Simulation summary

According to r2SCAN+rVV10 shifted to the HSE06 gap, In2GeTe4 [I-4] has a n⊥c (λ = 589 nm) of 3.22 and a real part of the refractive index for E ∥ c at 589 nm of 2.85.
At the r2SCAN + SOC level, triclinic iron aluminum silicide Fe3Al2Si3 [P-1, no. 2] (remark: The undoped crystal's own electrons and holes change the coefficient by 10 μV/K or more up to 10¹⁹ per cm³ at 600 K and up to 10²⁰ at 900 K, and the second set's often at heavier doping and lower temperature too. Those values hang on the gap, and on giving electrons and holes the same relaxation time. HSE06 gives these bands a gap of 1.00 eV) shows a Seebeck coefficient along the maximum-conductivity direction at zero doping and T = 300 K of 694 μV/K, a Seebeck coefficient along the maximum-conductivity direction at zero doping and T = 600 K of 348 μV/K, a Seebeck coefficient along the maximum-conductivity direction at zero doping and T = 900 K of 232 μV/K, an intrinsic Seebeck coefficient along the second most conductive axis at 300 K of 534 μV/K, an intrinsic Seebeck coefficient along the second most conductive axis at 600 K of 354 μV/K and an intrinsic Seebeck coefficient along the second most conductive axis at 900 K of 246 μV/K.
According to r2SCAN+rVV10, orthorhombic barium rhodium antimonide BaRhSb2 [Cmcm, no. 63] has an average Bader volume of Ba of 26.8 Å3, an average Bader volume of Rh of 21.9 Å3 and an average Bader volume of Sb of 29.7 Å3.
At the r2SCAN level, NaHgF4 [C2/m] shows a ΔE to next VB (same spin) of 0.62 eV.
According to PET-OMat-S (machine-learned potential), tetragonal hafnium titanium aluminum boride HfTi2AlB [P4/mmm, no. 123] has a lowest optical phonon frequency at Γ (imaginary shown as negative) of 158.2 cm-1.
At the TASK level, LiYTe2 [I41/amd] shows a CBM effective mass of 0.35 m_0.
According to r2SCAN, Ta2N [P-31m] has a DOS at the Fermi level of 0.29 per eV per atom.
At the PBEsol+U level, Fe5O7 [Cm] shows a strongest IR peak position of 265 cm-1, an infrared intensity IIR of the strongest IR-active phonon of 2686 km/mol, a total infrared absorption intensity of 13223 km/mol and a frequency of the highest polar LO mode of 654 cm-1.
According to r2SCAN+rVV10, monoclinic La4GaAsSe2 [P2/m, no. 10] (remark: metallic, and in good metals electrons carry most of the heat) has a B/G ratio of 1.81, a compressional wave velocity of 4.31 km/s, a transverse speed of sound of 2.43 km/s, a mean sound velocity vm of 2.71 km/s, a Debye temperature (ΘD) of 261 K and a κph,min of 0.54 W/(m·K).
According to SevenNet-0 (machine-learned potential), tetragonal intermetallic ZrTaFe2 [P4/mmm, no. 123] has a lowest optical phonon frequency at Γ (imaginary shown as negative) of 73.56 cm-1.
At the r2SCAN+rVV10 level, euclase (BeAlSiO4(OH)) shows an isotropic shear modulus of 101 GPa, an E (polycrystalline average) of 250 GPa, an aggregate Poisson's ratio of 0.238, a c11 of 300 GPa, a c12 of 88.2 GPa and a c13 of 106 GPa.
At the r2SCAN level, an isolated Pt impurity in hexagonal intermetallic TaRu7 [P-6m2, no. 187] (remark: it replaces Ru) shows a solution enthalpy at the solid solubility limit of 0.18 eV and a ΔV of 1.1 Å³ per solute atom.
At the r2SCAN+rVV10 level, tetragonal CuGaSe2 (110) on cubic GaAs (110) shows a separation work of 1.36 J/m2, a closest atomic contact across the interface of 2.34 Å and an interfacial dipole of 0.12 eV.
According to r2SCAN50, rhombohedral magnesium zinc bismuth selenide MgZnBi4Se8 [R3m, no. 160] (with the lattice vectors of MgZnIn4Se8) has a theoretical minimum direct band gap of 2.270 eV.
At the r2SCAN with HSE06 band edges level, Li substituting for Sr in trigonal strontium magnesium nitride SrMg2N2 [P-3m1, no. 164] (remark: further charges may be stable) shows a zero-phonon energy for electron capture at a centre of charge 0 of 2.60 eV.
At the r2SCAN level, orthorhombic potassium sodium chloride K3NaCl4 [Cmmm, no. 65] shows a lowest optical phonon frequency at Γ (imaginary shown as negative) of 62.76 cm-1, a one-third of the trace of the high-frequency dielectric tensor of 2.290 and a directionally averaged long-wavelength refractive index of 1.513.
At the r2SCAN+rVV10 level, Pm-3m Ti3InN(110) on I-42d ZnGeAs2(101) (remark: this method failed a lab check: work of separation) shows a separation work of 3.23 J/m2.
At the r2SCAN+rVV10 level, C22H34Cu2I2O4S4 [C2/m] shows an O 2p electron count per atom (filled states) of 4.4, a band center ε_2p − E_VBM of occupied O states of -4.97 eV, a S 3p electron count per atom (filled states) of 3.9, a band center ε_3p − E_VBM of occupied S states of -4.08 eV, an I 5p electron count per atom (filled states) of 5.6 and a band center ε_5p − E_VBM of occupied I states of -1.92 eV.
According to r2SCAN, tetragonal europium iron silicide EuFe2Si2 [I4/mmm, no. 139] has an unscreened free-electron (Drude) plasma energy of 1.99 eV, a position of the lowest plasmon resonance of 16.03 eV, a solar absorptivity of the opaque material of 48 %, a visible light transmittance of a 10 nm film of 28 % and a mean ε2 over 800–2500 nm (interband only, no Drude term) of 33.
According to HSE06, monoclinic barium erbium chloride Ba2ErCl7 [P2_1/c, no. 14] (remark: 4f levels left out) has a theoretical energy band gap of 6.3 eV.
At the r2SCAN level, Zn2SiTe4 [I-4] shows an E_f of -0.3 eV/atom.
According to r2SCAN, rhombohedral intermetallic MnIr2Al4 [R-3m, no. 166] has a Mn-projected spin moment magnitude from a calculation with spin-orbit coupling of 3.55 Bohr magnetons and a net μ_spin (SOC) of 3.46 μB per formula unit.
According to r2SCAN, tetragonal intermetallic LaPtCuSn2 [P4/nmm, no. 129] has an unscreened free-electron (Drude) plasma energy of 4.97 eV, a minimum unscreened plasma energy over polarizations of 4.14 eV, a position of the lowest plasmon resonance of 12.96 eV, a solar absorptivity of the opaque material of 44 %, a visible light transmittance of a 10 nm film of 30 % and a width of the photon-energy range with hyperbolic dispersion of 0.00 eV.
At the r2SCAN level, hexagonal intermetallic Ba2Au3Ga6 [P-62m, no. 189] shows a small-sphere absorption in water over the 400–700 nm range of 18 μm²/μm³ and a small-sphere absorption in water over the 700–1350 nm range of 4.9 μm²/μm³.